Computed values

revTPSS run on hexagonal Ce3Al finished: unit cell volume (Z = 2) = 197.9 Å³
PET-OMat-S (machine-learned potential) run on MgTiPt6 intermetallic in P4/mmm finished: unit-cell volume (8 atoms) = 122.9 Å³
DFT (r2SCAN) run on Np2AsSe in P4/mmm finished: cell volume V = 104.4 Å³, number of formula units Z = 1
DFT (r2SCAN) run on Sc2Mo intermetallic in Cmcm finished: volume of the unit cell (Z = 4) = 253.6 Å³